Calculated properties

C18H12N2O2Pt [P21/c, #14]
functional: r²SCAN+rVV10 shifted to the HSE06 gap
refractive index at 589 nm in a direction 42° from the a axis: 2.27
n (E ∥ b, λ = 589 nm): 2.29
n at 589 nm along the indicatrix axis 12° from the crystallographic c axis: 2.36

Cs4Ga5Al [C2]
functional: r²SCAN shifted to the HSE06 gap
n (E ∥ b, λ = 589 nm): 3.36
refractive index at 589 nm in a direction 16° from the a axis: 3.49
n at 589 nm along the indicatrix axis 25° from the crystallographic c axis: 3.95

Sr8AgBi5 [I-4, #82]
functional: r²SCAN shifted to the HSE06 gap with spin–orbit coupling
refractive index at 589 nm (E ⊥ c): 3.54
index of refraction along c at a wavelength of 589 nm: 3.37

Sr2OTe [P4/nmm, #129]
functional: r²SCAN+rVV10 shifted to the HSE06 gap
refractive index at 589 nm (E ⊥ c): 2.33
index of refraction along c at a wavelength of 589 nm: 2.23

Sr4As2O [I4/mmm, #139]
functional: r²SCAN+rVV10 shifted to the HSE06 gap
refractive index at 589 nm (E ⊥ c): 3.10
index of refraction along c at a wavelength of 589 nm: 2.83

CsRb2Hg2Br7 [I4/mmm, #139]
functional: r²SCAN+rVV10 shifted to the HSE06 gap
refractive index at 589 nm (E ⊥ c): 2.28
index of refraction along c at a wavelength of 589 nm: 2.39

C10H6CrO5 [P-1]
functional: r²SCAN+rVV10 shifted to the HSE06 gap
n at 589 nm along the indicatrix axis 49° from the crystallographic c axis: 1.92
refractive index at 589 nm in a direction 34° from the a axis: 1.96
refractive index at 589 nm in a direction 40° from the b axis: 2.09

Ba2CuHgO4 [P4/mmm]
functional: r²SCAN shifted to the HSE06 gap
refractive index at 589 nm (E ⊥ c): 2.71
index of refraction along c at a wavelength of 589 nm: 2.33